{"formula": "monoclinic ScOF", "sg": "P21/c", "xc": "PBEsol", "conventional cell volume (12 atoms) [Å³]": 134.9}
{"formula": "Sr₃YRhO₆ (strontium yttrium rhodium oxide)", "sg": "R3̄c", "xc": "r2SCAN", "conventional cell volume (hexagonal axes, 66 atoms) [Å³]": 937.9, "volume per atom [Å³]": 14.21}
{"formula": "Pb2O3", "sg": "P21/c", "xc": "rVV10", "conventional cell volume [Å³]": 325.0, "number of formula units Z": 4}
{"formula": "YIn₃O₆ (yttrium indium oxide)", "sg": "Ibca", "xc": "r2SCAN", "conventional cell volume [Å³]": 1086, "number of formula units Z": 8, "volume per atom [Å³]": 13.58}